DFT results

orthorhombic GeHf3N (Cmcm) by r2SCAN → interband ε2 (3 eV) 13, interband ε2 (5 eV) 9.4
hexagonal AgCaMg (P-62m) by r2SCAN → interband ε2 (3 eV) 3.3, interband ε2 (5 eV) 2.3
BiP (C2/m) by r2SCAN+rVV10 → interband ε2 (0.5 eV) 33, interband ε2 (0.75 eV) 32, interband ε2 (1 eV) 30, interband ε2 (1.25 eV) 20, interband ε2 (1.5 eV) 17, interband ε2 (2 eV) 14
SrCoIrP2 (I-4m2) by r2SCAN → interband ε2 (0.5 eV) 19, interband ε2 (0.75 eV) 15, interband ε2 (1 eV) 20, interband ε2 (1.25 eV) 19, interband ε2 (1.5 eV) 17, interband ε2 (2 eV) 12
hexagonal CuGaHf (P-6m2) by r2SCAN → interband ε2 (0.5 eV) 14, interband ε2 (0.75 eV) 39, interband ε2 (1 eV) 21, interband ε2 (1.25 eV) 27, interband ε2 (1.5 eV) 38, interband ε2 (2 eV) 18
La2Co3Sn (R-3m) by r2SCAN → interband ε2 (0.5 eV) 50, interband ε2 (0.75 eV) 45, interband ε2 (1 eV) 38, interband ε2 (1.25 eV) 30, interband ε2 (1.5 eV) 21, interband ε2 (2 eV) 20
Y2NiRh (P21/m) by r2SCAN → interband ε2 (0.5 eV) 28, interband ε2 (0.75 eV) 16, interband ε2 (1 eV) 27, interband ε2 (1.25 eV) 30, interband ε2 (1.5 eV) 29, interband ε2 (2 eV) 24
tetragonal Pd15Sn4Y (P4/mmm) by r2SCAN → interband ε2 (3 eV) 13, interband ε2 (5 eV) 6.8
tetragonal AgCu4Ge3La2 (P-4m2) by r2SCAN → interband ε2 (3 eV) 12, interband ε2 (5 eV) 7.6
orthorhombic Nb14WZr (Cmmm) by r2SCAN → interband ε2 (3 eV) 18, interband ε2 (5 eV) 20
monoclinic Ag5O6Te (C2/m) by r2SCAN → interband ε2 (0.5 eV) 20, interband ε2 (0.75 eV) 13, interband ε2 (1 eV) 4.2, interband ε2 (1.25 eV) 2.7, interband ε2 (1.5 eV) 1.9, interband ε2 (2 eV) 2.2
Hf4C2Te (R-3m) by r2SCAN → interband ε2 (0.5 eV) 12, interband ε2 (0.75 eV) 17, interband ε2 (1 eV) 41, interband ε2 (1.25 eV) 34, interband ε2 (1.5 eV) 28, interband ε2 (2 eV) 10
cubic MnMoTiV (F-43m) by r2SCAN → interband ε2 (0.5 eV) 60, interband ε2 (0.75 eV) 38, interband ε2 (1 eV) 38, interband ε2 (1.25 eV) 32, interband ε2 (1.5 eV) 25, interband ε2 (2 eV) 25
VCoNi2 (P4/mmm) by r2SCAN → interband ε2 (3 eV) 23, interband ε2 (5 eV) 6.5
cubic Co4GaTi (F-43m) by r2SCAN → interband ε2 (0.5 eV) 78, interband ε2 (0.75 eV) 54, interband ε2 (1 eV) 43, interband ε2 (1.25 eV) 52, interband ε2 (1.5 eV) 37, interband ε2 (2 eV) 27
tetragonal SbSn2 (I4/mmm) by r2SCAN+rVV10 → interband ε2 (3 eV) 9.4, interband ε2 (5 eV) 2.4